Simulation summary

CuIrF6 in P-1, no. 2 | r2SCAN | magnetisation: 0.24 T
Ga2S3 in Imm2, no. 44, point defect Sn_{Ga} | r2SCAN with HSE06 band edges | zero phonon line (hole capture at charge 0): 1.45 eV | relaxation energy (hole capture at charge 0): 0.86 eV | mean phonon energy (hole capture at charge 0): 28 meV | lower bound on the Huang Rhys factor (hole capture at charge 0): 31.2 | classical barrier to nonradiative capture (hole capture at charge 0): 0.10 eV | emission peak if radiative (hole capture at charge 0): 0.59 eV
non-crystalline Ge32Sn13Te55 | r2SCAN with HSE06's shift (remark: a learned potential made the glass) | refractive index at 1550 nm: 4.853
Ba2MnZnO2SeS in P3m1, no. 156 | MACE-MPA-0 (machine-learned potential) | volume: 24 Å³ per atom